| crystal | space group | method | remark | result |
|---|---|---|---|---|
| silver monohydride | P6$_{3}$mc | vdW-DF | - | volume of the conventional unit cell (4 atoms) 49.53 Å³ |
| HgInAsSe | R3m | r²SCAN+rVV10 | - | unit cell volume (hexagonal axes, Z = 3) 342.5 Å³ |
| LiPtAl$_{2}$ | Fm$\bar{3}$m | PBE | - | conventional cell volume (Z = 4) 225.8 Å³ |
| monoclinic gallium sesquiselenide | - | r²SCAN+rVV10 | - | conventional cell volume 492.2 Å³; number of formula units Z 4 |
| Al4TeSe2S | P3m1 | PET-MAD-S 1.6+D3(BJ) (machine-learned potential) | - | unit cell volume 203.3 Å³; number of formula units Z 1 |
| La$_{5}$Pb$_{2}$Sb | Pbam | r²SCAN+rVV10 | - | volume of the conventional unit cell (Z = 2) 556.0 Å³ |
| In2Ga3BN6 | P3m1 | PET-OMAD-S (machine-learned potential) | - | conventional cell volume (12 atoms) 141.8 Å³ |
| chloryl fluoride | P2$_{1}$2$_{1}$2$_{1}$ | r²SCAN+rVV10 | - | unit-cell volume (16 atoms) 237.6 Å³ |
| Ti$_{2}$V$_{2}$Si$_{3}$Ge | Pm | PBE | - | unit cell volume 115.4 Å³; number of formula units Z 1 |
| Ti$_{2}$SnO$_{6}$ | P4$_{2}$/mnm | HSE06 | - | cell volume V 195.5 Å³; number of atoms in the cell 18; volume per atom 10.86 Å³ |
| GdNiAl$_{4}$ | Cmcm | PBE+U | - | volume of the unit cell (Z = 4) 420.2 Å³; volume per atom 17.51 Å³ |
| TaSbO5 | Cmmm | PBEsol | - | unit cell volume (Z = 4) 518.6 Å³ |
| Mg2Au2Ga | Fdd2 | PET-MAD-S 1.6 (machine-learned potential) | - | volume of the unit cell 742.6 Å³; number of formula units Z 8 |
| C2H6N10S2 | P-1 | HSE06+D3 | - | cell volume (Z = 1) 213.9 Å³ |
| Y4Zn5Si6 | Cmc21 | r²SCAN | - | unit-cell volume (60 atoms) 1148 Å³ |
| ThRuP | P6$_{3}$/mmc | PBE | - | volume of the conventional unit cell 118.3 Å³; number of formula units Z 2 |
| K2LiScI5Br | Cm | PBEsol | - | unit cell volume 700.4 Å³; number of atoms in the cell 20; volume per atom 35.02 Å³ |
| rock-salt HfN | Fm-3m | PBEsol | - | conventional cell volume 90.53 Å³; number of atoms in the cell 8 |
| Si$_{3}$C$_{2}$Ge | P3m1 | PBE | - | unit cell volume 159.0 Å³; number of formula units Z 2 |
| rutile titanium(IV) oxide | - | PBE | - | conventional cell volume 64.16 Å³; number of formula units Z 2 |
| MgGa$_{2}$SnN$_{4}$ | Pm | PBE+D3 | doubtful: the cell isn't fully relaxed | unit cell volume 104.2 Å³; number of formula units Z 1; volume per atom 13.03 Å³ |
| Ba$_{5}$CdAl$_{5}$ | P$\bar{6}$m2 | r²SCAN | - | unit cell volume (11 atoms) 365.3 Å³ |
| Ta$_{5}$V | P4/mmm | SevenNet-l3i5 (machine-learned potential) | - | conventional cell volume 105.0 Å³; number of atoms in the cell 6 |
| BeAlB | F$\bar{4}$3m | r²SCAN+rVV10 | - | unit-cell volume (12 atoms) 121.0 Å³ |
| layered hexagonal scandium(III) nitride | - | LAK | - | unit-cell volume (4 atoms) 55.29 Å³; volume per atom 13.82 Å³ |
| Mg$_{2}$GeS$_{4}$ | Fd$\bar{3}$m | PBEsol | - | cell volume (56 atoms) 1084 Å³ |
| B32 LiCd | - | r²SCAN | - | cell volume V 296.9 Å³; number of atoms in the cell 16 |
| TiFeNi$_{6}$ | P4/mmm | r²SCAN | - | cell volume 89.04 Å³; number of formula units Z 1 |
| MgMn | Pm$\bar{3}$m | r²SCAN | - | unit cell volume 35.38 Å³; number of formula units Z 1; volume per atom 17.69 Å³ |
| Rh$_{2}$Sn$_{3}$Pb | Fmm2 | HSE06 | - | unit-cell volume (Z = 4) 480.1 Å³ |
| K$_{2}$NbVO$_{6}$ | Imm2 | r²SCAN | - | unit cell volume 255.0 Å³; number of atoms in the cell 20; volume per atom 12.75 Å³ |
| Ni6HfGe4 | P-6m2 | PBEsol | - | conventional cell volume (Z = 1) 141.1 Å³; volume per atom 12.83 Å³ |